Simulation summary

Within r2SCAN+SOC, Li2VI4 in #65 is found to have an orbital moment per V atom (M ∥ a) of 0.021 Bohr magnetons. Within r2SCAN+SOC, Fe2Pt3Au in P4/mmm is found to have an Au orbital magnetic moment (spin quantization axis along c) of 0.011 Bohr magnetons.